TiMoSb4 in Cm | r2SCAN | unit cell volume 264.4 Å³ | number of formula units Z 2
PbFI in P4/nmm | SevenNet-0 (machine-learned potential) (remark: doubtful: it relaxed to a cell whose proportions differ from the given one's by over 8%) | unit cell volume 186.0 Å³ | number of formula units Z 2
thallium lead bismuth telluride (Tl2Pb5Bi2Te10) in R-3m, no. 166 | r2SCAN | unit cell volume (hexagonal axes, Z = 3) 1988 Å³ | volume per atom 34.87 Å³
calcium tin oxide (CaSnO3) in P4/mbm, no. 127 | MACE-MPA-0 (machine-learned potential) | unit cell volume (10 atoms) 130.1 Å³